IrPt [R-3m] / r2SCAN / lowest zone-centre optic mode frequency (negative when imaginary) 60.19 cm-1
HfTi3Si2C6 [P3m1, no. 156], +1.5% biaxial strain in the (0001) plane, other dimensions held / r2SCAN / lowest zone-centre optic mode frequency (negative when imaginary) 48.23 cm-1
rhombohedral Sb [R-3m], +1.5% biaxial strain in the (10-10) plane / PET-OMAD-S (machine-learned potential) / lowest zone-centre optic mode frequency (negative when imaginary) 90.19 cm-1
L10 NiFe [P4/mmm], +3.6% shear strain between [001] and [100] / EAM (force field) / lowest zone-centre optic mode frequency (negative when imaginary) 192.7 cm-1